DFT results

According to r2SCAN, BaI2 in #62 has a unit-cell volume of 518.6 Å³ and a number of atoms in the cell of 12.
According to r2SCAN+rVV10, SnS2C2N2 in #2 has a cell volume V of 272.2 Å³ and a number of formula units Z of 2.
At the r2SCAN level, HfAs2O7 in C2 shows a conventional cell volume (Z = 2) of 282.0 Å³ and a volume per atom of 14.10 Å³.
According to HSE06, Cd3HgS2Se2 in R3m has a unit-cell volume (hexagonal axes) of 655.6 Å³ and a number of formula units Z of 3.
According to r2SCAN+rVV10, ScGe2Sb3Te8 in #8 has a unit-cell volume (Z = 2) of 845.0 Å³.
At the r2SCAN level, MgNa2Si in #194 shows a cell volume V (Z = 2) of 186.8 Å³.
At the SevenNet-l3i5+D3(BJ) (machine-learned potential) level, Cu5FCl4 in #139 shows a unit cell volume of 320.2 Å³, a number of atoms in the cell of 20 and a volume per atom of 16.01 Å³.
At the PBEsol level, Mo2Au2O7 in #2 shows a cell volume V of 332.7 Å³ and a number of atoms in the cell of 22.
According to r2SCAN+rVV10, TiHgTl2Se4 in #70 has a cell volume (Z = 8) of 1864 Å³.
According to r2SCAN, LaCoSb2 in P4/nmm has a cell volume of 197.7 Å³ and a number of formula units Z of 2.
According to r2SCAN+rVV10, RhAuK2Cl6 in #225 has a unit cell volume of 971.2 Å³ and a number of formula units Z of 4.
According to r2SCAN, ScNiAl5Si in R3m has a cell volume (hexagonal axes, Z = 3) of 426.7 Å³ and a volume per atom of 17.78 Å³.
At the PBEsol level, zinc-blende GaP in F-43m shows a unit-cell volume (Z = 4) of 160.9 Å³ and a volume per atom of 20.11 Å³.
At the r2SCAN level, Hf4NSe5 in C2/m shows a conventional cell volume of 411.6 Å³, a number of formula units Z of 2 and a volume per atom of 20.58 Å³.
At the r2SCAN level, Al4Cu2WNb2 in #8 shows a unit cell volume (18 atoms) of 269.2 Å³.
At the LDA level, SrMg2F6 in P-31m shows a unit cell volume of 116.4 Å³, a number of atoms in the cell of 9 and a volume per atom of 12.94 Å³.
At the r2SCAN level, Be3GePN5 in P21 shows a unit cell volume of 166.8 Å³ and a number of atoms in the cell of 20.
According to r2SCAN+rVV10, O1-CoO2 has a volume of the unit cell of 28.92 Å³ and a number of formula units Z of 1.
According to PET-OMAD-S (machine-learned potential), delafossite PdCoO2 in R-3m has a cell volume V (hexagonal axes, 12 atoms) of 120.8 Å³.
According to SevenNet-l3i5 (machine-learned potential), HfAg2SeO6 in #146 has a cell volume V (hexagonal axes) of 408.7 Å³ and a number of formula units Z of 3.
At the r2SCAN+rVV10 level, VSr2O4F in #14 shows a unit cell volume (Z = 4) of 470.7 Å³.
According to r2SCAN, Ba2MnZn2As2O2 in I4/mmm has a cell volume (18 atoms) of 347.9 Å³.
At the r2SCAN level, GaB2N3 in #156 shows a conventional cell volume of 46.01 Å³, a number of atoms in the cell of 6 and a volume per atom of 7.668 Å³.
According to r2SCAN+U, Mn3Li2Rb3O8 in #3 has a unit cell volume (Z = 1) of 279.4 Å³.